Q: What does r²SCAN+rVV10, from the Fermi surface give for HfAs2 (Pnma)?
A: The average plasma frequency is 1.60 eV.